DFT results

| Compound | Space group | Method | Result |
|---|---|---|---|
| Ag2ZnSnS3 | C2 | r2SCAN+rVV10 | magnetic moment per formula unit 0.00 μB |
| CrMnTe$_{2}$ | P$\bar{3}$m1 | PBE | magnetic moment 7.59 μB per formula unit |
| NaSi | C2/c | r2SCAN+rVV10 | total magnetic moment per formula unit 0.00 μB |
| BaBiO2Cl | Cmcm | HSE06 | magnetic moment 0.00 μB/formula unit |